compound, space group, method, volume of the conventional unit cell (hexagonal axes) [Å³], number of atoms in the cell, volume per atom [Å³]
Al₂GaInO₆, R3, SevenNet-l3i5 (machine-learned potential), 300.3, 30, 10.01